Calculated properties

## pyrite-type SiN₂
r²SCAN results
Frohlich binding (hole): 117 meV
Frohlich binding (electron): 103 meV

## Li₂O₂ (#12), mobile electrons
HSE06 with spin–orbit coupling results
Seebeck coefficient at 900 K (doping 1e+18 per cm³): -707 μV/K
Seebeck coefficient at 900 K (doping 1e+19 per cm³): -509 μV/K
Seebeck coefficient at 900 K (doping 1e+20 per cm³): -312 μV/K
Seebeck coefficient at 900 K (doping 1e+21 per cm³): -131 μV/K

## IrPSe (#29)
r²SCAN results
isochoric specific heat at 298 K: 0.215 J/(g K)

## C₈H₇IO₂Ru (#2)
r²SCAN+rVV10 results
field gradient Vzz (Ru): 10.6 ×10²¹ V/m²
field gradient's asymmetry (Ru): 0.66
quadrupole coupling size (Ru): 118 MHz
highest NQR line (Ru): 33.2 MHz
field gradient Vzz (I): 67.6 ×10²¹ V/m²
field gradient's asymmetry (I): 0.05

## β-Sn2P2O7 (P-1), holes
r²SCAN with spin–orbit coupling results
remark: The holes are so heavy that they may hop rather than move in bands, which the calculation assumes
Seebeck coefficient at 300 K (doping 1e+18 per cm³): 675 μV/K
Seebeck coefficient at 300 K (doping 1e+19 per cm³): 476 μV/K
Seebeck coefficient at 300 K (doping 1e+20 per cm³): 278 μV/K
Seebeck coefficient at 300 K (doping 1e+21 per cm³): 70 μV/K

## Ba₃Sr₃Bi₂SbCl₃ (#8)
HSE06 results
volume: 38.8 Å³ per atom

## CaIrGaAl (#12)
r²SCAN results
field gradient Vzz (Ca): -3.93 ×10²¹ V/m²
field gradient's asymmetry (Ca): 0.69
quadrupole coupling size (Ca): 3.88 MHz
highest NQR line (Ca): 0.789 MHz
field gradient Vzz (Ga): 9.12 ×10²¹ V/m²
field gradient's asymmetry (Ga): 0.03

## ScGaAl2N4 (Cmmm), at 6 GPa
HSE06 results
lattice constant a: 5.899 Å
lattice constant b: 8.345 Å
lattice constant c: 2.974 Å
density: 5.096 g/cm³
mean distance to the nearest neighbour: 2.069 Å
mean distance from the Ga site to its 6 nearest neighbours: 2.055 Å

## Ba3Pt4In2Ga2 (P-3m1)
r²SCAN results
wavelength (dip in reflectance): 420 nm
reflectance (dip in reflectance): 40 %

## MgIr₂Si₂ (#139)
r²SCAN results
calculated band gap with spin-orbit coupling: 0.00 eV

## CaYMg₂ (#123)
r²SCAN results
width of hyperbolic range: 0.00 eV
mean interband ε2 from 800 to 2500 nm: 27

## stannite Cu2CdSiTe4 (I-42m)
r²SCAN with spin–orbit coupling results
remark: The undoped crystal's own electrons and holes change the coefficient by 10 μV/K or more up to 10¹⁸ per cm³ at 600 K and up to 10¹⁹ at 900 K, and the second set's often at heavier doping and lower temperature too. Those values hang on the gap, and on giving electrons and holes the same relaxation time. r2SCAN usually makes a gap too narrow. HSE06 gives these bands a gap of 1.10 eV
undoped Seebeck coefficient (a, 300 K): -390 μV/K
undoped Seebeck coefficient (a, 600 K): -233 μV/K
undoped Seebeck coefficient (a, 900 K): -166 μV/K
undoped Seebeck coefficient (c, 300 K): -166 μV/K
undoped Seebeck coefficient (c, 600 K): -93 μV/K
undoped Seebeck coefficient (c, 900 K): -56 μV/K

## La4MgZn2Ga (R-3m)
r²SCAN results
shear modulus: 21.5 GPa
Young's modulus: 55.5 GPa
Poisson ratio: 0.29
density: 5.84 g/cm³
hydrostatic bulk modulus: 44.8 GPa
universal anisotropy index: 0.73

## Pb₂Pd(SeO₃)₂Cl₂ (#14)
r²SCAN with spin–orbit coupling results
valence spin splitting: 0.00 meV
valence spin splitting coefficient α: 0.00 eV Å
conduction spin splitting: 0.00 meV
conduction spin splitting coefficient α: 0.00 eV Å

## TlAcF₄ (#141)
r²SCAN results
mean Bader charge (Tl): 0.88 e
mean Bader charge (Ac): 2.49 e
mean Bader charge (F): -0.84 e

## Sb₂Se₃ (#167)
r²SCAN+rVV10 results
remark: has imaginary modes; may be too low, without LO-TO splitting
highest phonon frequency: 204 cm-1